Computed values

r2SCAN+rVV10 with HSE06 band edges run on wurtzite cadmium(II) sulfide [P6_3mc], vacant cadmium site, growth conditions most conducive to defect formation finished: E_form at the VBM (q = -2) = 4.50 eV
r2SCAN with HSE06 band edges run on Cu3Y3Sb4 [I-43d], vacant copper site, growth conditions most conducive to defect formation finished: E_form at the VBM (q = 0) = 0.64 eV, E_form at the VBM (q = -1) = 0.65 eV
r2SCAN+rVV10 with HSE06 band edges run on ordered Mg0.25Cd0.75Se [P-43m], substitutional aluminum on the magnesium site, growth conditions most conducive to defect formation finished: E_form at the VBM (q = +1) = -1.62 eV, E_form at the VBM (q = 0) = 0.39 eV
r2SCAN with HSE06 band edges run on ordered CuAlSe1.5S0.5 [C2], vacant sulfur site, growth conditions most conducive to defect formation finished: E_form at the VBM (q = +2) = 1.40 eV, E_form at the VBM (q = 0) = 2.09 eV, E_form at the VBM (q = -1) = 3.93 eV, E_form at the VBM (q = -2) = 6.31 eV, E_form at the VBM (q = -3) = 9.59 eV
r2SCAN+rVV10 with HSE06 band edges run on ordered Mg0.25Cd0.25Zn0.5Te [I-42m], substitutional indium on the cadmium site, growth conditions most conducive to defect formation finished: E_form at the VBM (q = +1) = -0.87 eV, E_form at the VBM (q = -1) = 2.94 eV
r2SCAN with HSE06 band edges run on CuZn2GaS4 [I-42m], Zn vacancy, in the growth that favours it most (remark: further charges may be stable) finished: E_form at the VBM (q = -1) = 2.19 eV, E_form at the VBM (q = -2) = 3.09 eV
r2SCAN with HSE06 band edges run on SrSi7N10 [Pc], interstitial Si, in the growth that favours it most finished: E_form at the VBM (q = +4) = -3.37 eV, E_form at the VBM (q = +3) = -2.95 eV, E_form at the VBM (q = +2) = -1.87 eV, E_form at the VBM (q = +1) = 0.93 eV, E_form at the VBM (q = 0) = 4.52 eV, E_form at the VBM (q = -1) = 9.03 eV
r2SCAN+rVV10 with HSE06 band edges run on CdMg2Se3 [Cc], hydrogen at an interstitial site, growth conditions most conducive to defect formation finished: E_form at the VBM (q = +1) = 0.30 eV, E_form at the VBM (q = 0) = 2.71 eV, E_form at the VBM (q = -1) = 3.92 eV
r2SCAN with HSE06 band edges run on Cr4BiRbO14 [P2_1/c], interstitial bismuth, equilibrated with the crystal's decomposition phases (remark: further charges may be stable) finished: E_form at the VBM (q = +2) = -0.85 eV, E_form at the VBM (q = +1) = 1.04 eV, E_form at the VBM (q = 0) = 3.71 eV
r2SCAN with HSE06 band edges run on CdMg2O3 [P-3m1], substitutional chlorine on the oxygen site, 2d (1/3, 2/3, z) with z = 0.81, growth limit where the defect's ΔHf is lowest (remark: further charges may be stable) finished: E_form at the VBM (q = +1) = 0.11 eV, E_form at the VBM (q = 0) = 3.73 eV
r2SCAN+rVV10 with HSE06 band edges run on BiYSe3 [P2_1/m], substitutional tin on the bismuth site, growth conditions most conducive to defect formation finished: E_form at the VBM (q = +1) = -0.27 eV, E_form at the VBM (q = 0) = 0.37 eV, E_form at the VBM (q = -1) = 1.29 eV
r2SCAN with HSE06 band edges run on CaFe2O4-type La2BaO4, interstitial lanthanum, growth conditions most conducive to defect formation (remark: further charges may be stable) finished: E_form at the VBM (q = +3) = -6.24 eV
r2SCAN+rVV10 with HSE06 band edges run on LiRb5O2Te [P4/mmm], substitutional nitrogen on the oxygen site, growth conditions most conducive to defect formation finished: E_form at the VBM (q = +1) = 2.12 eV, E_form at the VBM (q = 0) = 2.81 eV, E_form at the VBM (q = -1) = 5.01 eV
r2SCAN with HSE06 band edges run on Rh2O3(II)-type aluminium oxide, substitutional sulfur on the oxygen site, Wyckoff position 8d at (0.15, 0.39, 0.4), chemical potential limit that minimizes the defect formation energy (remark: further charges may be stable) finished: E_form at the VBM (q = +4) = -2.73 eV, E_form at the VBM (q = +3) = -0.97 eV, E_form at the VBM (q = +2) = -0.52 eV, E_form at the VBM (q = +1) = 1.36 eV, E_form at the VBM (q = 0) = 3.41 eV
r2SCAN+rVV10 with HSE06 band edges run on V2O5 [Pnma], V vacancy, site 4c at 0.37 0.25 0.02, in equilibrium with the phases into which the crystal would decompose (remark: further charges may be stable) finished: E_form at the VBM (q = -3) = 12.59 eV
r2SCAN+rVV10 with HSE06 band edges run on VOF3 (vanadyl trifluoride) [P2_1/c], vacant oxygen site, equilibrated with the crystal's decomposition phases (remark: further charges may be stable) finished: E_form at the VBM (q = +2) = -3.36 eV, E_form at the VBM (q = +1) = -2.10 eV, E_form at the VBM (q = 0) = 1.42 eV